LiRuF6 [R-3] / r²SCAN / energy above hull 0.0 meV/atom / cohesive energy 3.98 eV/atom / density 3.74 g/cm³
VCoNiGa [I-4m2] / r²SCAN / interband ε2 (0.5 eV) 17 / interband ε2 (0.75 eV) 16 / interband ε2 (1 eV) 16 / interband ε2 (1.25 eV) 15 / interband ε2 (1.5 eV) 15 / interband ε2 (2 eV) 33
FeCoIrAl [F-43m] / r²SCAN / magnetisation 1.15 T / spin polarisation at Fermi level 100 %
CrSn2O6 [P42/mnm], ε_[110] = -0.8%, uniaxial / r²SCAN / volume 11.2 Å³ per atom
Ba2Hf2Ge3O12 [P212121] / r²SCAN / net magnetic moment 0.00 μB per atom
BaTaS3 [P63/mmc] / PBEsol + SOC / resistivity rise at 300 K 0.36 % per K / resistivity at 77 K 19 μΩ cm / resistivity of 8nm wire along best of three axes at 300 K 80 μΩ cm / current weighted mean free path at 300 K 3.9 nm / Drude lifetime at 300 K 7.3 fs / electronic thermal conductivity by Wiedemann Franz at 300 K 6.7 W/(m K)
In2Te [Cmcm], -1% biaxial strain in the (100) plane / r²SCAN / density of states within about 0.2 eV of the Fermi level 0.353 states/eV per atom / energy relative to the unstrained cell 1.127 meV/atom / mean in-plane stress, positive in tension -0.578 GPa
CsRbAgP [P21/m] / GGA-PBEsol / hole mass (harmonic mean over directions) 1.256 m_e
BaHoAgSe3 [Cmcm] / r²SCAN+rVV10 shifted to the HSE06 gap / refractive index at 589 nm (along a) 2.81 / refractive index at 589 nm (along b) 2.72 / refractive index at 589 nm (along c) 2.77
double perovskite Ba2MnMoO6 / r²SCAN+U (remark: without LO-TO splitting) / highest zone-center phonon frequency 775 cm⁻¹
BaCaMgAsP [Cmc21] / HSE06 + SOC / undoped Seebeck coefficient with scattering by density of states (600 K) -538 μV/K / undoped Seebeck coefficient with scattering by density of states (900 K) -430 μV/K
Zn4Hg3Se3Te4 [R3m], -1% isotropic strain within the (0001) plane / r²SCAN / energy relative to the unstrained cell 1.573 meV/atom / mean in-plane stress, positive in tension -0.845 GPa
gamma-ZrH [P42/mmc] / r²SCAN / permittivity at 633 nm (ε1) 3.3 / permittivity at 633 nm (ε2) 15
Zn4P6ON12 [I-43m] / r²SCAN+rVV10 / volume 11.2 Å³ per atom
La2Ag3Ni [Pmm2] / r²SCAN / density of states within about 0.2 eV of the Fermi level 0.757 states/eV per atom
Ag3TaSSe3 [R3m], -2.25% isotropic strain within the (0001) plane / r²SCAN / lowest optical phonon at the zone centre (negative if imaginary) 33.85 cm⁻¹ / mean electronic relative permittivity 4.976 / long-wavelength refractive index (mean over directions) 2.231 / birefringence (extraordinary less ordinary index) 0.073
PdCu5Al2 [Pbam], (010) facet / r²SCAN / work function 4.50 eV
RuIrS4 [P21/c] / r²SCAN / states at the Fermi level 0.41 per eV per atom
Rb2FeSe2 [Ibam] / PET-OMat-S (machine-learned potential) / bulk modulus 18 GPa
Si7C [P-43m], 600 K / r²SCAN / lattice thermal conductivity 37 W/(m K) / isotopically pure lattice thermal conductivity 37 W/(m K) / lattice thermal conductivity in 100 nm grains 19 W/(m K) / lattice thermal diffusivity 17 mm²/s / isochoric heat capacity 2.22 MJ/(m³ K) / heat capacity weighted anharmonic linewidth percent of frequency 0.98
BaAuSi [P63/mmc] / r²SCAN / resistivity at 300 K 34.6 μΩ cm
Ti2V3C4 [C2/m] / r²SCAN / unscreened plasma energy of free electrons 3.02 eV / least unscreened plasma energy over polarisations 2.78 eV / lowest plasmon 12.23 eV / sunlight absorbed by an opaque piece 46 % / daylight through a 10 nm film 26 % / width of hyperbolic range 0.00 eV
YSe2 [P21/c], electrons as charge carriers / r²SCAN + SOC (remark: The undoped crystal's own electrons and holes change the coefficient by 10 μV/K or more up to 10¹⁸ per cm³ at 300 K, up to 10¹⁹ at 600 K and up to 10²⁰ at 900 K, and the second set's often at heavier doping and lower temperature too. Those values, of which some even have their sign reversed, hang on the gap, and on giving electrons and holes the same relaxation time. r2SCAN usually makes a gap too narrow. HSE06 gives these bands a gap of 0.54 eV) / Seebeck coefficient at 300 K (doping 1e+18 per cm³) -353 μV/K / Seebeck coefficient at 300 K (doping 1e+19 per cm³) -192 μV/K / Seebeck coefficient at 300 K (doping 1e+20 per cm³) -50 μV/K
Ta2WGeSi5 [C2] / PET-OMat-S (machine-learned potential) (remark: without LO-TO splitting) / highest zone-center phonon frequency 399 cm⁻¹